DFT results

ZnRh₃Sr₂ (#166), keeping the La₂Rh₃Zn lattice
functional: r2SCAN meta-GGA
phonon-limited resistivity at 300 K: 49 μΩ cm

ZnMn2Te4 (Fd-3m)
functional: DFT (PBEsol)
phonon-limited resistivity at 300 K: 70 μΩ cm

Ru₄Nb₃Mg (#139)
functional: r2SCAN meta-GGA
phonon-limited resistivity at 300 K: 49 μΩ cm

IrCoCaSi₂ (#119)
functional: r2SCAN meta-GGA
phonon-limited resistivity at 300 K: 12 μΩ cm

W₃Ta (#10)
functional: PBEsol + spin-orbit coupling
phonon-limited resistivity at 300 K: 5 μΩ cm

RbCo2As2 (I4/mmm)
functional: r2SCAN meta-GGA
phonon-limited resistivity at 300 K: 23 μΩ cm

SnIrRuMg (#216)
functional: DFT (PBEsol)
phonon-limited resistivity at 300 K: 4 μΩ cm

SnDy₃C (#221)
functional: r2SCAN meta-GGA
phonon-limited resistivity at 300 K: 33 μΩ cm